- CsSb2F7 (C2/c, monoclinic), (010) face, top layer 2 F, then F, from the bulk band edges: DFT-HSE06 valence band maximum below the vacuum level 7.92 eV
- LaCuTe2 (Pnma, orthorhombic), (102) face: r2SCAN+rVV10 γ_surf 0.44 J/m2
- Y2Ni2Al (Immm, orthorhombic): DFT-r2SCAN G-modulus 37 GPa, elastic modulus (E) 99 GPa
- C14H18O10S2 (P-1, triclinic): r2SCAN+rVV10 me* at 7° from the ab-plane normal 6.1 m_e, effective mass of electrons along the crystallographic b axis 11 m_e
- hexagonal Ti3Se4(10-10)/cubic AgBr(110) interface: r2SCAN+rVV10 shortest film–substrate distance 2.59 angstrom, interfacial dipole energy -1.25 eV
- scheelite-type ZrSiO4, nitrogen dopant on an oxygen site, at the chemical potential limit most favorable to the defect: r2SCAN with HSE06 band edges (remark: further charges may be stable) formation energy with the Fermi level at midgap 1.81 eV
- AlB2-type TaB2, (10-11) face: DFT-r2SCAN γ_surf 1.51 J/m2
- Zr6NbZn (Fmmm, orthorhombic): DFT-r2SCAN ωp 3.62 eV, root-mean-square Fermi velocity 3.14 ×10⁵ m/s, ρ0 × λ 12.6 ×10⁻¹⁶ Ω m², smallest intraband plasma frequency 2.95 eV, plasma frequency along the direction where it is highest 4.29 eV, best-axis ρλ 9.24 ×10⁻¹⁶ Ω m²